- GaAl3N4 [R-3m], +0.75% uniaxial strain along [1-100]: DFT (PBEsol) volume 8.6 Å³/atom
- triclinic silver lead rhodium chloride Ag2PbRhCl8 [P-1, No. 2]: r²SCAN+rVV10 calculated band gap 0.00 eV
- orthorhombic ordered Mg0.5Zn0.5O [Pna21, No. 33]: r2SCAN meta-GGA density 4.28 g/cm³, energy above competing phases 52 meV/atom, cohesive energy 4.47 eV/atom
- Ruddlesden-Popper RuBa2O4: r2SCAN meta-GGA contrast of the reflectance between polarisations at 555 nm 6 points
- orthorhombic hafnium iron silicide Hf3Fe2Si3(021) [Cmcm, No. 63], outermost layer HfFe, subsurface Si: r2SCAN meta-GGA outer atoms move out from slab middle (Hf) -0.19 Å, outer atoms move out from slab middle (Fe) -0.05 Å
- monoclinic sodium vanadium fluoride NaV3F10 [C2/c, No. 15]: r²SCAN+U mean Bader charge (Na) 0.92 e, mean Bader charge (V) 2.15 e, mean Bader charge (F) -0.74 e
- α-alumina, interstitial H: PBE0 metastable transition level above valence band (+1/0) 6.45 eV, metastable transition level above valence band (0/-1) 5.30 eV
- BaMgGa [P4/nmm], on the lattice of BaMgSi: HSE06 hybrid DFT density of states within about 0.2 eV of the Fermi level 0.663 states/eV per atom
- rhombohedral rubidium copper phosphide RbCu4P3 [R-3m, No. 166]: DFT (PBEsol) lowest optical phonon at the zone centre (negative if imaginary) 62.56 cm⁻¹
- monoclinic La-Mg-Ni-Zn compound La2Mg3Ni2Zn [Cm, No. 8]: r2SCAN meta-GGA shear modulus 20.7 GPa, Young's modulus 55.6 GPa, Poisson ratio 0.34, density 5.23 g/cm³, hydrostatic bulk modulus 58.1 GPa, universal anisotropy index 4.1
- tetragonal Ir-Au compound Ir3Au [I4/mmm, No. 139]: RPA@r²SCAN formation energy 0.32 eV/atom
- tetragonal Pt-Cu-Ga compound Pt2CuGa [I4/mmm, No. 139]: r2SCAN meta-GGA nearest neighbours (Pt–Cu) 2.65 Å, nearest neighbours (Pt–Ga) 2.65 Å
- orthorhombic ordered In0.25Al0.75Sb [Pmm2, No. 25], +1.6% uniaxial strain along [100]: r2SCAN meta-GGA static dielectric constant 12.8
- HgZn2S3, (11-20) film, about 8 Å thick (on the ordered crystal's own axes), with Se for the outermost S: HSEsol calculated smallest direct gap 2.595 eV
- BiInO4 [P2/c]: r²SCAN with spin–orbit coupling (remark: The undoped crystal's own electrons and holes change the coefficient by 10 μV/K or more up to 10¹⁹ per cm³ at 300 K, up to 10²⁰ at 600 K and up to 10²¹ at 900 K, and the second set's often at heavier doping and lower temperature too. Those values, of which some even have their sign reversed, hang on the gap, and on giving electrons and holes the same relaxation time. r2SCAN usually makes a gap too narrow. HSE06 gives these bands a gap of 1.16 eV) undoped carriers of each sign (300 K) 1.9e+17 per cm³, undoped carriers of each sign (600 K) 6.1e+18 per cm³, undoped carriers of each sign (900 K) 2.3e+19 per cm³
- ScPo [P63/mmc], (11-20) surface, 8.0 Å film: DFT (PBEsol) work function 3.51 eV
- hexagonal ruthenium boride Ru2B3 [P63/mmc, No. 194], +3.38% shear strain between [11-20] and [0001]: PBEsol+DMFT largest lasting moment of a d shell in the paramagnet 0.060 μB, largest instantaneous moment of a d shell 1.512 μB, mass enhancement of the quasiparticles 1.114
- tetragonal Sr-Au-Al compound SrAuAl6 [P4/mmm, No. 123]: r2SCAN meta-GGA plasma frequency 4.35 eV, rms Fermi velocity 8.14 ×10⁵ m/s, resistivity times mean free path 22.8 ×10⁻¹⁶ Ω m², lowest plasma frequency 3.87 eV, highest plasma frequency 4.57 eV, resistivity times mean free path along best axis 21.5 ×10⁻¹⁶ Ω m²
- SrIn2S4 [Fddd], interstitial S, in the growth that favours it most: r²SCAN+rVV10 with HSE06 band edges formation energy with Fermi level at valence band top (charge +4) -0.27 eV, formation energy with Fermi level at valence band top (charge +3) -0.68 eV, formation energy with Fermi level at valence band top (charge +2) -0.80 eV, formation energy with Fermi level at valence band top (charge +1) -0.03 eV, formation energy with Fermi level at valence band top (charge 0) 0.81 eV, formation energy with Fermi level at valence band top (charge -1) 3.26 eV
- trigonal Mo3WS6Te2 [P3m1, No. 156]: HSE06 hybrid DFT calculated widest gap near the Fermi level 0.858 eV, calculated gap between filled and empty levels 0.858 eV
- Rb2AuCuSe2 [C2/m], +2% uniaxial strain along [001]: r2SCAN meta-GGA longest distance from Rb to its first shell of neighbours 3.746 Å, mean transverse strain -0.529 %
- NbVP [P-62m]: r2SCAN meta-GGA field gradient Vzz (Nb) 5.10 ×10²¹ V/m², field gradient's asymmetry (Nb) 0.49, quadrupole coupling size (Nb) 39.5 MHz, highest NQR line (Nb) 6.46 MHz, field gradient Vzz (V) 1.31 ×10²¹ V/m², field gradient's asymmetry (V) 0.92
- tetragonal calcium magnesium rhodium boride Ca2MgRh5B2 [P4/mbm, No. 127]: r2SCAN meta-GGA electrons per atom (filled shells, Rh 4d) 8.5, band centre from the Fermi level (filled shells, Rh 4d) -2.40 eV, electrons per atom (filled shells, B 2p) 2.4, band centre from the Fermi level (filled shells, B 2p) -4.05 eV
- orthorhombic Sr3BaSeTe3 [Amm2, No. 38], +2% biaxial strain in the (010) plane: PET-OMAD-S (machine-learned potential) energy relative to the unstrained cell 7.567 meV/atom, mean in-plane stress, positive in tension 1.614 GPa